Formula	Symmetry	Method	Mean distance from the Pt site to its 4 nearest neighbours [Å]
Pt₂GaS₃	Cm	r2SCAN meta-GGA	2.424